DFT results

Calculations on monoclinic KCmSiS4 [P2_1, No. 4] with r2SCAN+rVV10 yield an electron effective mass me* at 9° from a of 9.2 m_e and a conduction-band effective mass at 9° from the normal to the (001) plane of 22 m_e. Calculations on Be4MnSe5 [I-4] with r2SCAN yield an in-plane electron effective mass m*ab of 1.1 m_e and an electron effective mass along [001] of 0.97 m_e. Calculations on monoclinic Ca2Ag3Cl8 [C2/m, No. 12] with r2SCAN+rVV10 yield an effective electron mass in the b direction of 1.7 m_e and an electron mass 19° off the [101] direction of 32 m_e. Calculations on orthorhombic Na2LiGaP2 [Cmce, No. 64] with r2SCAN yield an effective electron mass in the b direction of 0.81 m_e, an electron effective mass along [001] of 0.84 m_e and an electron effective mass along the a axis of 0.91 m_e. Calculations on Cs2Si2Se5 [C2/c] with r2SCAN+rVV10 yield an electron effective mass along the a axis of 0.64 m_e, an effective electron mass in the b direction of 0.67 m_e and an electron effective mass perpendicular to the ab plane of 1.4 m_e. With r2SCAN+rVV10, we obtain for orthorhombic AlHSe [Pnnm, No. 58] an electron effective mass along the a axis of 0.53 m_e, an electron effective mass along [001] of 0.60 m_e and an effective electron mass in the b direction of 1.3 m_e. Calculations on rhombohedral Rb3In3RhO8 [R-3m, No. 166] with r2SCAN yield an in-plane electron effective mass m*ab of 1.7 m_e and an electron effective mass along [001] of 3.4 m_e. With r2SCAN, we obtain for triclinic LiEuAs2O7 [P1, No. 1] an electron mass 9° off the [101] direction of 9.1 m_e, an effective electron mass at 12° to the b* axis of 13 m_e and an electron mass 8° off the [10−1] direction of 30 m_e. Calculations on tetragonal AgScTe2 [P-4m2, No. 115] with r2SCAN+rVV10 yield an in-plane electron effective mass m*ab of 1.5 m_e and an electron effective mass along [001] of 0.95 m_e. With r2SCAN, we obtain for Ta3NbV4O20 [Pm] an electron mass in a direction 2° away from the perpendicular to the b–c plane of 0.65 m_e, an effective mass of electrons at an angle of 2° to the crystallographic c axis of 0.74 m_e and an effective electron mass in the b direction of 1.1 m_e. Calculations on Rb3InS3 [C2/m] with r2SCAN+rVV10 yield an electron mass 20° off the [101] direction of 0.32 m_e, an effective electron mass in the b direction of 0.35 m_e and an electron mass 12° off the [10−1] direction of 0.42 m_e. With r2SCAN+U+rVV10, we obtain for tetragonal Fr3CoBr5 [I4/mcm, No. 140] an in-plane electron effective mass m*ab of 42 m_e and an electron effective mass along [001] of 9.1 m_e. Calculations on RbKMn2Br6 [C2/c] with r2SCAN+U+rVV10 yield an effective mass of electrons at an angle of 15° to the crystallographic c axis of 0.48 m_e, an electron mass in a direction 15° away from the perpendicular to the b–c plane of 0.53 m_e and an effective electron mass in the b direction of 0.58 m_e. Calculations on monoclinic Ba2TeSe5 [Cm, No. 8] with r2SCAN+rVV10 yield an electron effective mass along [001] of 0.15 m_e, an effective electron mass in the b direction of 0.30 m_e and a conduction-band effective mass along the bc-plane normal of 2.2 m_e. Calculations on Sr2ZnO3 [Immm] with r2SCAN yield an electron effective mass along the a axis of 0.47 m_e, an effective electron mass in the b direction of 0.54 m_e and an electron effective mass along [001] of 0.67 m_e. With r2SCAN, we obtain for jalpaite Ag3CuS2 an in-plane electron effective mass m*ab of 0.37 m_e and an electron effective mass along [001] of 0.33 m_e. With r2SCAN, we obtain for monoclinic BaCO3 [C2/m, No. 12] an effective electron mass in the b direction of 0.55 m_e, a conduction-band effective mass at 7° from the normal to the (001) plane of 0.79 m_e and an electron effective mass me* at 7° from a of 2.4 m_e. Calculations on monoclinic Na3HoI6 [C2, No. 5] with r2SCAN+rVV10 yield an electron mass in a direction 12° away from the perpendicular to the b–c plane of 1.1 m_e, an effective mass of electrons at an angle of 12° to the crystallographic c axis of 1.5 m_e and an effective electron mass in the b direction of 1.5 m_e. Calculations on monoclinic SbOF [P2_1/c, No. 14] with r2SCAN+rVV10 yield an electron mass 5° off the [10−1] direction of 0.60 m_e, an electron mass 4° off the [101] direction of 0.81 m_e and an effective electron mass in the b direction of 1.6 m_e. Calculations on orthorhombic BaSm2Ti3O10 [Cmcm, No. 63] with r2SCAN yield an electron effective mass along the a axis of 0.44 m_e and an electron effective mass along [001] of 0.53 m_e. Calculations on monoclinic TaP2O7 [P2_1, No. 4] with r2SCAN yield an electron effective mass me* at 18° from a of 1.5 m_e, an effective electron mass in the b direction of 4.9 m_e and a conduction-band effective mass at 18° from the normal to the (001) plane of 12 m_e. Calculations on monoclinic In2TiF6 [C2/m, No. 12] with r2SCAN+U+rVV10 yield an electron mass 14° off the [10−1] direction of 1.7 m_e, an effective electron mass in the b direction of 5.8 m_e and an electron mass 10° off the [101] direction of 9.1 m_e. With r2SCAN+rVV10, we obtain for monoclinic Cs2AlBSe4 [C2, No. 5] a conduction-band effective mass at 6° from the normal to the (001) plane of 0.49 m_e, an electron effective mass me* at 6° from a of 0.91 m_e and an effective electron mass in the b direction of 3.2 m_e. Calculations on monoclinic MgGa2O4 [Cm, No. 8] with r2SCAN yield an electron effective mass me* at 9° from a of 0.29 m_e, an effective electron mass in the b direction of 0.30 m_e and a conduction-band effective mass at 9° from the normal to the (001) plane of 0.32 m_e. With r2SCAN, we obtain for Ag5In2F12 [C2/m] an effective electron mass in the b direction of 12 m_e and a conduction-band effective mass at 23° from the normal to the (001) plane of 13 m_e. With r2SCAN, we obtain for monoclinic Ca2ScSbO6 [P2_1/m, No. 11] an electron mass 14° off the [10−1] direction of 0.49 m_e, an electron mass 16° off the [101] direction of 0.59 m_e and an effective electron mass in the b direction of 0.64 m_e. Calculations on orthorhombic Ca2MnAs2 [Ibam, No. 72] with r2SCAN yield an electron effective mass along [001] of 0.54 m_e, an effective electron mass in the b direction of 0.54 m_e and an electron effective mass along the a axis of 1.4 m_e. Calculations on tetragonal AgBiS2 [I4_1/amd, No. 141] with r2SCAN yield an in-plane electron effective mass m*ab of 0.11 m_e and an electron effective mass along [001] of 1.2 m_e. With r2SCAN, we obtain for Li3PmTb2Se6 [C2/m] an effective electron mass in the b direction of 0.41 m_e, an electron effective mass along the a axis of 0.41 m_e and an electron effective mass perpendicular to the ab plane of 0.52 m_e. With r2SCAN+rVV10, we obtain for CsTaH2Cl8 [P-1] an electron effective mass me* at 8° from a of 2.2 m_e, a conduction-band effective mass at 9° from the normal to the (001) plane of 6.0 m_e and an effective electron mass at 2° to the b* axis of 16 m_e. With r2SCAN, we obtain for Cs2RbIF6 [P-1] an electron effective mass me* at 9° from a of 1.7 m_e, an electron effective mass at 11° from the b axis of 4.1 m_e and a conduction-band effective mass at 7° from the normal to the (001) plane of 5.3 m_e. With r2SCAN+U, we obtain for tetragonal Mg6ZnCoO8 [P4/mmm, No. 123] an in-plane electron effective mass m*ab of 46 m_e.